At the GGA-PBEsol level, tetragonal CuHgNaS₄Si [I4̄, no. 82] shows a mean atomic volume of 21.1 Å³ per atom.
At the WC level, the (10-10) surface of NbAu2 [P6/mmm] (12.0 Å film) shows a near-Fermi-level density of states (DOS, window half-width ≈ 0.2 eV) of 0.867 states/eV per atom.
At the r²SCAN level, tetragonal Ge₃La₂Ni₄Sb [P4mm, no. 99] shows a heat of formation of -0.70 eV per atom.
According to OFR2, Zr4NiCu [P4/mmm] has a near-Fermi-level density of states (DOS, window half-width ≈ 0.2 eV) of 0.650 states/eV per atom.
According to r²SCAN+rVV10, F-43m ZnSe(100) on F-43m AlSb(110) has a W_sep of 0.70 J m⁻², a shortest nearest-neighbour distance across the interface of 2.37 Å and a dipole potential step across the interface of 1.12 eV.
According to r²SCAN, monoclinic Co₃Se₂Te₂ [C2/m, no. 12] has a ħω_p of 2.12 eV, a root-mean-square Fermi velocity of 3.13 ×10⁵ m/s, an interconnect figure of merit ρλ of 35.6 ×10⁻¹⁶ Ω m², an ωp,min of 1.24 eV, a maximum plasma frequency of 2.85 eV and a ρλ product along the best axis of 20.4 ×10⁻¹⁶ Ω m².
According to r²SCAN+rVV10, monoclinic sodium thallium mercury chloride NaTlHgCl₄ [P2₁/m, no. 11] has a ⟨V_Bader⟩(Na) of 9.9 Å³, a ⟨V_Bader⟩(Tl) of 31.2 Å³, a ⟨V_Bader⟩(Hg) of 22.8 Å³ and a ⟨V_Bader⟩(Cl) of 32.5 Å³.
At the r²SCAN+SOC level, p-type conduction in monoclinic FO₃Tc [P2₁/c, no. 14] (remark: The holes are so heavy that they may hop rather than move in bands, which the calculation assumes) shows a peak τ-scaled power factor σS²/τ at 300 K of 13 ×10¹⁰ W/(m K² s).
At the r²SCAN level, monoclinic lanthanum zinc silicide La₂ZnSi₂ [C2/m, no. 12] shows a shortest Si–Si distance of 2.36 Å, a dNN(Zn–Si) of 2.46 Å, a dNN(La–Si) of 3.12 Å and a dNN(La–Zn) of 3.15 Å.
At the r²SCAN level, cubic neodymium aluminum carbide Nd₃AlC [Pm3̄m, no. 221] shows an unscreened free-carrier plasma energy ħω_p of 1.83 eV, a lowest plasmon energy of 7.26 eV, a solar energy absorption of an opaque layer of 50 %, a luminous transmittance of a 10 nm thick film of 21 % and a mean interband ε″ (800–2500 nm) of 23.
At the r²SCAN with HSE06 band edges level, substitutional Ni on the Zr site (Ni(Zr)) in triclinic lanthanum zirconium oxide La₄Zr₃O₁₂ [P1, no. 1] (site 1a at 0.84 0.7 0.46, in the growth that favours it most) shows a defect formation energy of the -1 charge state for EF at the valence band edge of 4.10 eV and a defect formation energy of the -2 charge state for EF at the valence band edge of 6.20 eV.
At the r²SCAN+U level, cubic CaCu₄O₂₄Re₃Sr₈ [Pm3̄m, no. 221] shows a Js of 0.023 T.